Computed values

## Sn₅CdS₆ (C2/m)
LDA results
remark: doubtful: it includes the strain energy of another functional's geometry
formation energy: -0.50 eV/atom

## NiS2O6F2 (P-3)
r2SCAN+U+rVV10 results
formation energy: -1.63 eV/atom

## Y0.476Hf0.524NiAl (P-62m), random alloy
r2SCAN results
formation energy: -0.62 eV/atom

## Ta₄VWMn₂ (P4/mmm), 1/1 superlattice
revTPSS results
remark: doubtful: it includes the strain energy of another functional's geometry
formation energy: -0.14 eV/atom

## LaCoIn₂ (Cmcm)
r2SCAN results
formation energy: -0.35 eV/atom

## Sr4GeTeBr2 (P2/m)
r2SCAN+rVV10 results
formation energy: -1.64 eV/atom

## Sr₂SnS₃F₂ (Pnma)
RPBE results
formation energy: -2.08 eV/atom

## Ag₂CdGeS₄ (I4̄2m)
HSE06 results
remark: doubtful: it includes the strain energy of another functional's geometry
formation energy: -0.43 eV/atom